First-principles data

| Compound | Symmetry | Method | Result |
|---|---|---|---|
| Sn2Ge7Si | Cm | MACE-MPA-0 (machine-learned potential) | volume of the conventional unit cell 501.6 Å³; number of formula units Z 2 |
| FeInRhZr | F-43m | PBEsol | unit cell volume (16 atoms) 251.3 Å³ |